Computed values

| Formula | Symmetry | Method | Average volume per atom [Å³/atom] |
|---|---|---|---|
| Sb7O5F11 | C2 | PET-OMAD-S (machine-learned potential) | 15 |
| Y8TcSi7O28 | Cm | revTPSS | 13 |
| La2ScInO | P4/mmm | optB88-vdW | 24 |
| chalcopyrite ZnGeSb2 | I-42d | r2SCAN+rVV10 | 28 |
| AgNi2AlO4 | I-42m | HSE06 | 12 |
| Li8LaMg48Sc7O64 | I4/mmm | r²SCAN | 10 |
| SnSiC4N8 | P-43m | GGA-PBEsol | 24 |
| HgZn2S2Se | R3m | HSE06 | 23 |